DFT results

## BaMo₀.₇₅Sn₀.₂₅O₃ (space group #123), random substitutional alloy
r²SCAN+U results
site-averaged size of the atomic-sphere spin moment on molybdenum: 1.06 μB

## Sr₆YMn₀.₂₅Sc₀.₇₅(BO₃)₆ (space group #2), random substitutional alloy
r²SCAN+U results
site-averaged size of the atomic-sphere spin moment on manganese: 3.41 μB

## Ca₁.₅Sr₂.₅IrO₆ (space group #167), random substitutional alloy
r²SCAN results
site-averaged size of the atomic-sphere spin moment on iridium: 0.46 μB
site-averaged size of the atomic-sphere spin moment on oxygen: 0.05 μB

## Mo₀.₈₅Mn₀.₁₅Te₂ (space group #194), random substitutional alloy
r²SCAN+rVV10 results
site-averaged size of the atomic-sphere spin moment on molybdenum: 0.24 μB
site-averaged size of the atomic-sphere spin moment on manganese: 3.13 μB

## Sr₃V₀.₇₅Ti₁.₂₅O₇ (space group #139), random substitutional alloy
r²SCAN+U results
site-averaged size of the atomic-sphere spin moment on vanadium: 0.75 μB

## Cr₀.₅Nb₁.₅B₃ (space group #63), random substitutional alloy
r²SCAN results
site-averaged size of the atomic-sphere spin moment on chromium: 2.07 μB